Calculated properties

[DFT-PBEsol] CoMn [R-3m]: lowest Γ-point phonon frequency excluding acoustic modes (imaginary reported as negative) = 127.7 cm-1
[DFT-r2SCAN] KLaSrF6 [P3] (remark: doubtful): lowest Γ-point phonon frequency excluding acoustic modes (imaginary reported as negative) = 33.34 cm-1, average ε_∞ = 2.358, orientationally averaged refractive index in the long-wavelength limit = 1.536, birefringence Δn (n_e − n_o) = 0.021
[DFT-PBEsol] ordered GaAs0.8Sb0.2 [I-4]: lowest Γ-point phonon frequency excluding acoustic modes (imaginary reported as negative) = 78.00 cm-1, mean κ_lat (T = 300 K) = 20.55 W/(m K), κ_L perpendicular to c at 300 K = 20.55 W/(m K), phonon thermal conductivity along the c-axis at 300 K = 20.53 W/(m K), average κ_L at 300 K (isotopically pure) = 20.86 W/(m K)
[DFT-r2SCAN] Sr2Ag2MgO2Se2 [I4/mmm]: lowest Γ-point phonon frequency excluding acoustic modes (imaginary reported as negative) = 45.27 cm-1, average ε_∞ = 5.863, orientationally averaged refractive index in the long-wavelength limit = 2.421
[DFT-r2SCAN] InSb-I, ε_biax = +2% in the (001) plane: lowest Γ-point phonon frequency excluding acoustic modes (imaginary reported as negative) = 169.2 cm-1, mean κ_lat (T = 300 K) = 14.87 W/(m K), κ_L perpendicular to c at 300 K = 15.14 W/(m K), phonon thermal conductivity along the c-axis at 300 K = 14.32 W/(m K), average κ_L at 300 K (isotopically pure) = 14.95 W/(m K); vs experimental value: unstrained InSb (F-43m): thermal conductivity 16 W/(m K) (300 K, lattice part); unstrained InSb (sphalerite, F-43m): thermal conductivity 16 W/(m K) (300 K)
[DFT-r2SCAN] Cr4Ru [I4/m], ε_biax = +1% in the (001) plane: lowest Γ-point phonon frequency excluding acoustic modes (imaginary reported as negative) = 169.2 cm-1
[DFT-PBEsol] Pb3SnSeTe3 [P4/mmm]: lowest Γ-point phonon frequency excluding acoustic modes (imaginary reported as negative) = -28.20 cm-1
[SevenNet-l3i5 (machine-learned potential)] Cd3Be2SSe4 [R3m]: lowest Γ-point phonon frequency excluding acoustic modes (imaginary reported as negative) = 22.58 cm-1
[PET-OMat-S (machine-learned potential)] Ba2CoAuN [P4/mmm]: lowest Γ-point phonon frequency excluding acoustic modes (imaginary reported as negative) = 44.98 cm-1
[rVV10] TiZrPtSe6 [P312]: lowest Γ-point phonon frequency excluding acoustic modes (imaginary reported as negative) = -54.27 cm-1
[DFT-r2SCAN] MgMnCr4Se8 [F-43m]: lowest Γ-point phonon frequency excluding acoustic modes (imaginary reported as negative) = 91.30 cm-1
[DFT-HSE06] CaAlF6 [Fm-3m], uniaxial strain ε = +1.5% along [111]: lowest Γ-point phonon frequency excluding acoustic modes (imaginary reported as negative) = 50.73 cm-1
[DFT-PBEsol] double perovskite Ba2ZnWO6: lowest Γ-point phonon frequency excluding acoustic modes (imaginary reported as negative) = 105.5 cm-1, average ε_∞ = 5.010, orientationally averaged refractive index in the long-wavelength limit = 2.238, birefringence Δn (n_e − n_o) = 0.000
[PBEsol+D3(BJ)] CsNa2BN2 [I4/mmm]: lowest Γ-point phonon frequency excluding acoustic modes (imaginary reported as negative) = 108.0 cm-1
[DFT-r2SCAN] monoclinic ZrMo2O8 [C2/c], uniaxial strain ε = -2.25% along [001]: lowest Γ-point phonon frequency excluding acoustic modes (imaginary reported as negative) = 66.44 cm-1, average ε_∞ = 4.580, orientationally averaged refractive index in the long-wavelength limit = 2.140
[DFT-PBEsol] Ti2Pt2GeSi [R3m], ε_biax = -2% in the (0001) plane: lowest Γ-point phonon frequency excluding acoustic modes (imaginary reported as negative) = 62.23 cm-1
[DFT-PBEsol] Mg2Hg2Se3Te [R3m], +2% biaxial strain in the (11-20) plane, other dimensions held: lowest Γ-point phonon frequency excluding acoustic modes (imaginary reported as negative) = 19.72 cm-1
[DFT-HSE06] Cd2Ge2AsP3 [C2], uniaxial strain ε = -2% along [100]: lowest Γ-point phonon frequency excluding acoustic modes (imaginary reported as negative) = 60.27 cm-1
[MACE-MPA-0 (machine-learned potential)] VMo [P4/nmm]: lowest Γ-point phonon frequency excluding acoustic modes (imaginary reported as negative) = 157.1 cm-1
[DFT-PBEsol] Cd2Zn4S3Se3 [P3m1], +1% biaxial strain in the (10-10) plane: lowest Γ-point phonon frequency excluding acoustic modes (imaginary reported as negative) = 27.53 cm-1
[PET-OMAD-S (machine-learned potential)] LaScAg2Cd2As4 [P3m1]: lowest Γ-point phonon frequency excluding acoustic modes (imaginary reported as negative) = 14.74 cm-1
[DFT-r2SCAN] CdZn3S3Te [Cm], uniaxial strain ε = -1.5% along [100]: lowest Γ-point phonon frequency excluding acoustic modes (imaginary reported as negative) = 29.56 cm-1
[DFT-r2SCAN] Pb6CdSTe6 [R3m]: lowest Γ-point phonon frequency excluding acoustic modes (imaginary reported as negative) = 12.97 cm-1
[DFT-PBEsol] ZnVO3 [Cmcm]: lowest Γ-point phonon frequency excluding acoustic modes (imaginary reported as negative) = 80.25 cm-1